We ran PBEsol+DMFT on Cu3CoPt4O8 (space group #166) and found that its electronic heat capacity coefficient γ is 69.38 mJ/(mol K²).

We ran r2SCAN+U on molybdenum ferrite (Fe2MoO4) (space group #12) and found that its isochoric heat capacity (50 K) is 15.4 J/(mol K), its isochoric heat capacity (100 K) is 51.1 J/(mol K), its isochoric heat capacity (200 K) is 107.8 J/(mol K), its isochoric heat capacity (298 K) is 135.8 J/(mol K), its isochoric heat capacity (600 K) is 163.1 J/(mol K) and its isochoric heat capacity (1000 K) is 170.1 J/(mol K).

We ran r2SCAN+U on HfMnBa2O6 (space group #225) and found that its isochoric heat capacity (50 K) is 32 J/(mol K), its isochoric heat capacity (100 K) is 89 J/(mol K), its isochoric heat capacity (200 K) is 166 J/(mol K), its isochoric heat capacity (298 K) is 202 J/(mol K), its isochoric heat capacity (600 K) is 235 J/(mol K) and its isochoric heat capacity (1000 K) is 244 J/(mol K).

When Al4Pd8Ca (space group #139) is calculated with DFT (r2SCAN), the energy above hull is 61 meV/atom, the cohesive energy is 4.57 eV/atom, the states at Fermi level is 0.30 per eV per atom, the unenhanced Sommerfeld coefficient is 9.1 mJ/(mol K²) and the density is 8.15 g/cm³.

When La2BaP (space group #160) is calculated with r2SCAN+rVV10, the energy above hull is 85 meV/atom, the cohesive energy is 4.39 eV/atom, the states at Fermi level is 1.07 per eV per atom, the unenhanced Sommerfeld coefficient is 10.12 mJ/(mol K²) and the density is 4.65 g/cm³.

When SrCa3Zn4 (space group P4/mmm) is calculated with DFT (r2SCAN), the energy above hull is 43 meV/atom, the cohesive energy is 1.94 eV/atom, the states at Fermi level is 0.64 per eV per atom, the unenhanced Sommerfeld coefficient is 12.00 mJ/(mol K²) and the density is 3.80 g/cm³.

We ran DFT (r2SCAN) on Ca8AsP5 (space group #82) and found that its energy above hull is 71 meV/atom, its cohesive energy is 3.88 eV/atom, its states at Fermi level is 0.77 per eV per atom, its unenhanced Sommerfeld coefficient is 25.5 mJ/(mol K²) and its density is 2.73 g/cm³.

We ran DFT (r2SCAN) on GaInSc2N4 (space group #10) and found that its lowest optical phonon at the zone centre (negative if imaginary) is 78.94 cm⁻¹, its mean linear thermal expansion coefficient at 300 K is 10.61 10⁻⁶/K, its mean Grüneisen parameter at 300 K is 2.294, its heat capacity at constant pressure at 300 K is 161.12 J/(mol K) and its entropy at 298.15 K is 155.52 J/(mol K).

We ran DFT (r2SCAN) on Sc4PTe2S (space group #10) and found that its energy above hull is 36 meV/atom, its cohesive energy is 5.02 eV/atom, its states at Fermi level is 0.45 per eV per atom, its unenhanced Sommerfeld coefficient is 8.56 mJ/(mol K²), its density is 4.78 g/cm³ and its formation energy with spin-orbit coupling is -1.647 eV/atom.

We ran PET-OMAD-S (machine-learned potential) on GaB2As2Sb (space group #119) and found that its lowest optical phonon at the zone centre (negative if imaginary) is 88.85 cm⁻¹, its mean linear thermal expansion coefficient at 300 K is 5.086 10⁻⁶/K, its mean Grüneisen parameter at 300 K is 0.756, its heat capacity at constant pressure at 300 K is 122.34 J/(mol K) and its entropy at 298.15 K is 145.32 J/(mol K).

When CrAlO3 (space group #148) is calculated with a learned potential, harmonic, at constant volume, without any electrons' part, on a structure that the potential relaxed and DFT didn't, the harmonic heat capacity at 298 K by a learned potential is 82.5 J/(mol K).

When PdMgDy (space group #189) is calculated with DFT (r2SCAN), the energy above hull is 0.0 meV/atom, the states at Fermi level is 0.80 per eV per atom, the unenhanced Sommerfeld coefficient is 5.64 mJ/(mol K²) and the density is 7.59 g/cm³.

When NiLaSr2 (space group #99) is calculated with PBEsol+DMFT, the electronic heat capacity coefficient γ is 12.740 mJ/(mol K²).

When Be3Mn2Zr (space group #191) (double counting: fixed, bands: r2scan, kelvin: 600) is calculated with r2SCAN+DMFT at 600 K with a fixed double counting, the magnetic ions' share of the states at the poorer edge of the gap by DMFT, taken as 0 if there is no gap or a wide band sets it is 0.00 % and the electronic heat capacity coefficient by DMFT is 33.6 mJ/(mol K²).

We ran DFT (r2SCAN) on TlPtH4 (space group #15) and found that its energy above hull is 75 meV/atom, its cohesive energy is 2.84 eV/atom, its states at Fermi level is 0.04 per eV per atom, its unenhanced Sommerfeld coefficient is 0.60 mJ/(mol K²), its density is 7.92 g/cm³ and its formation energy with spin-orbit coupling is 0.039 eV/atom.

We ran DFT (r2SCAN) on RhAsTe (space group P213) and found that its lowest optical phonon at the zone centre (negative if imaginary) is 105.3 cm⁻¹, its mean linear thermal expansion coefficient at 300 K is 7.556 10⁻⁶/K, its mean Grüneisen parameter at 300 K is 1.501, its heat capacity at constant pressure at 300 K is 70.77 J/(mol K) and its entropy at 298.15 K is 92.04 J/(mol K).

We ran PBEsol+DMFT on a MnScGe(001) slab (space group #139) (film 6.7 angstroms in thickness) and found that its electronic heat capacity coefficient γ is 31.62 mJ/(mol K²).

When Pt2MnW (space group #123) is calculated with DFT (r2SCAN), the energy above hull is 56 meV/atom, the cohesive energy is 6.09 eV/atom, the states at Fermi level is 0.58 per eV per atom, the unenhanced Sommerfeld coefficient is 5.44 mJ/(mol K²), the density is 17.43 g/cm³ and the formation energy with spin-orbit coupling is -0.436 eV/atom.

When PtBi2 (space group #225) is calculated with PET-OMAD-S (machine-learned potential), the lowest optical phonon at the zone centre (negative if imaginary) is 95.45 cm⁻¹, the mean linear thermal expansion coefficient at 300 K is 13.22 10⁻⁶/K, the mean Grüneisen parameter at 300 K is 2.161, the heat capacity at constant pressure at 300 K is 75.72 J/(mol K) and the entropy at 298.15 K is 151.62 J/(mol K). Measurements on PtBi2 (α) find a linear thermal expansion coefficient of 11 10⁻⁶/K (293 K).

We ran DFT (r2SCAN) on CaZrZn17 (space group R3m) and found that its energy above hull is 19 meV/atom, its cohesive energy is 1.92 eV/atom, its states at Fermi level is 0.23 per eV per atom, its unenhanced Sommerfeld coefficient is 10.5 mJ/(mol K²) and its density is 7.15 g/cm³.

When Ag4CoSc5 (space group #123) is calculated with PBEsol+DMFT, the electronic heat capacity coefficient γ is 23.90 mJ/(mol K²).

We ran DFT (r2SCAN) on MgB4O7 (space group Cmcm) and found that its isochoric heat capacity (50 K) is 4 J/(mol K), its isochoric heat capacity (100 K) is 26 J/(mol K), its isochoric heat capacity (200 K) is 90 J/(mol K), its isochoric heat capacity (298 K) is 146 J/(mol K), its isochoric heat capacity (600 K) is 238 J/(mol K) and its isochoric heat capacity (1000 K) is 274 J/(mol K).

When PtLaCa (space group #216) is calculated with DFT (r2SCAN), the energy above hull is 75 meV/atom, the cohesive energy is 4.71 eV/atom, the states at Fermi level is 1.33 per eV per atom, the unenhanced Sommerfeld coefficient is 9.42 mJ/(mol K²), the density is 7.00 g/cm³ and the formation energy with spin-orbit coupling is -0.797 eV/atom.

We ran DFT (r2SCAN) on AuRh5Se8 (space group F-43m) and found that its energy above hull is 54 meV/atom, its cohesive energy is 4.05 eV/atom, its states at Fermi level is 0.44 per eV per atom, its unenhanced Sommerfeld coefficient is 14.6 mJ/(mol K²), its density is 7.86 g/cm³ and its formation energy with spin-orbit coupling is -0.421 eV/atom.